Simulation summary

When Rh<sub>3</sub>GaAl<sub>2</sub> [P4/mmm] is calculated with r2SCAN meta-GGA, the Drude plasma frequency is 4.71 eV, the RMS Fermi velocity is 6.85 ×10⁵ m/s, the product of electrical resistivity ρ and carrier mean free path λ is 17.6 ×10⁻¹⁶ Ω m², the lowest plasma frequency ω<sub>p</sub> is 4.65 eV, the maximum plasma frequency is 4.75 eV and the ρλ along the most favorable axis is 17.2 ×10⁻¹⁶ Ω m².

We ran rVV10 on ZrMoS<sub>2</sub>Te<sub>2</sub> [P3m1] and found that its frequency of the lowest Γ-point optical mode (negative values denote imaginary frequencies) is 21.28 cm^-1.

We ran DFT (PBEsol) on the (001) surface of ZrNiSi2 [Cmcm] (13.4 Å film) and found that its surface energy per unit area is 1.68 J/m2.

When CaBi<sub>6</sub>O<sub>4</sub>(PO<sub>4</sub>)<sub>4</sub> [P-1] is calculated with r2SCAN meta-GGA, the B/G is 1.71, the longitudinal sound velocity is 4.24 km s⁻¹, the shear sound velocity is 2.43 km s⁻¹, the mean acoustic wave velocity is 2.70 km s⁻¹, the Debye temp. is 337 K and the minimum lattice contribution to the thermal conductivity is 0.89 W/m·K.